{"compound": "V4SnGe5", "space_group": "I-4", "method": "PET-OMAD-S (machine-learned potential)", "unit-cell volume [Å³]": 351.6, "number of formula units Z": 2, "volume per atom [Å³]": 17.58}
{"compound": "ordered Hf0.25Zr0.75VN", "space_group": "I4mm", "method": "MACE-MPA-0 (machine-learned potential)", "unit-cell volume (24 atoms) [Å³]": 306.7, "volume per atom [Å³]": 12.78}
{"compound": "CuCr4S8", "space_group": "F-43m", "method": "r2SCAN", "unit-cell volume (Z = 4) [Å³]": 913.1}
{"compound": "UPd2Si2", "space_group": "I4/mmm", "method": "PBEsol", "unit-cell volume [Å³]": 163.6, "number of formula units Z": 2}
{"compound": "CrY3O6", "space_group": "R-3", "method": "r2SCAN", "unit-cell volume (hexagonal axes, 60 atoms) [Å³]": 805.2}
{"compound": "W3PN2", "space_group": "P-62c", "method": "mBEEF", "unit-cell volume [Å³]": 138.5, "number of atoms in the cell": 12}
{"compound": "beta-Sn", "method": "PET-OMAD-S (machine-learned potential)", "unit-cell volume [Å³]": 107.1, "number of atoms in the cell": 4, "volume per atom [Å³]": 26.78}
{"compound": "Na3BS3", "space_group": "C2/c", "method": "r2SCAN", "unit-cell volume [Å³]": 573.7, "number of formula units Z": 4}
{"compound": "Ru3IrSr8", "space_group": "Pm-3m", "method": "HSE06", "unit-cell volume [Å³]": 377.3, "number of formula units Z": 1}
{"compound": "ordered LaSe0.75S0.25At", "space_group": "Cm", "method": "r2SCAN+D3(BJ)", "unit-cell volume (24 atoms) [Å³]": 920.2}
{"compound": "PtPdIr2Ca4N4", "space_group": "Fmmm", "method": "PBEsol", "unit-cell volume [Å³]": 784.9, "number of atoms in the cell": 48}
{"compound": "TiPbBa2O6", "space_group": "P4mm", "method": "r2SCAN", "unit-cell volume [Å³]": 144.3, "number of formula units Z": 1}
{"compound": "Al3Co2", "space_group": "P-3m1", "method": "rMS-RPBEl", "unit-cell volume [Å³]": 67.66, "number of atoms in the cell": 5, "volume per atom [Å³]": 13.53}
{"compound": "Al2Hg3Se6", "space_group": "R3", "method": "PBEsol", "unit-cell volume (hexagonal axes, Z = 3) [Å³]": 900.7}
{"compound": "RaGa2I6", "space_group": "R3", "method": "r2SCAN+rVV10", "unit-cell volume (hexagonal axes) [Å³]": 1200, "number of atoms in the cell": 27}
{"compound": "Co2NiCu2", "space_group": "I4mm", "method": "PBEsol", "unit-cell volume [Å³]": 107.8, "number of atoms in the cell": 10}